* InAgP2Se6 (space group P-31c): r²SCAN and r²SCAN+rVV10 ion-clamped dielectric constant 7.87, ionic part of the relative permittivity 5.05, refraction index 2.81, Δn 0.559, normal-incidence reflectance below the band gap 0.225, electronic polarizability 40.7 Å³ per formula unit
* InMn2Tl2Se6 (space group C2/m): r²SCAN+rVV10 avg. Bader vol. (Tl) 29.4 Å3, avg. Bader vol. (Mn) 11.0 Å3, avg. Bader vol. (In) 16.6 Å3, avg. Bader vol. (Se) 29.7 Å3